When Rh2GeAs (Pmc21) is calculated with r2SCAN+rVV10, the net moment is 0.00 μB/formula unit. We ran DFT (r2SCAN) on Na3CuF5 (C2/c) (remark: the magnetic order is undecided) and found that its net moment is 1.00 μB/formula unit. We ran DFT (r2SCAN) on NiIr7 (Fm-3m) and found that its net moment is 2.58 μB/formula unit. When CoReCl6 (P312) is calculated with r2SCAN+U+rVV10, the net moment is 0.00 μB/formula unit. We ran DFT (r2SCAN) on PdBi (P21/c) and found that its net moment is 0.00 μB/formula unit. When Sc3RhO (Cmcm) is calculated with DFT (r2SCAN), the net moment is 0.00 μB/formula unit. When Eu2Ir3Al9 (Cmcm) is calculated with PBE+U, the net moment is 0.00 μB/formula unit. We ran DFT (r2SCAN) on Ba4Cu3O6(O2) (Cmcm) and found that its net moment is 0.00 μB/formula unit. We ran hybrid DFT (HSE06) on In2MnMgF6 (Fm-3m) (remark: another spin order may be lower) and found that its net moment is 5.0 μB/formula unit. We ran r2SCAN+U+rVV10 on LiMnRuBr6 (R3) and found that its net moment is 4.00 μB/formula unit. When SrPt3Be2 (P6/mmm) is calculated with DFT-PBEsol, the net moment is 0.00 μB/formula unit. When cubic perovskite KNiF3 is calculated with PBE+D3 (remark: in its own antiferromagnetic order), the net moment is 0.00 μB/formula unit. When AcBi2O4I (Pmmn) is calculated with r2SCAN+rVV10, the net moment is 0.00 μB/formula unit. When Li4In (I4/m) is calculated with DFT (r2SCAN), the net moment is 0.00 μB/formula unit. When spinel Co2TiO4 (Fd-3m) is calculated with r2SCAN+U+rVV10, the net moment is 6.00 μB/formula unit. We ran DFT (r2SCAN) on Ag2ZnRuO4 (P2/m) and found that its net moment is 0.00 μB/formula unit.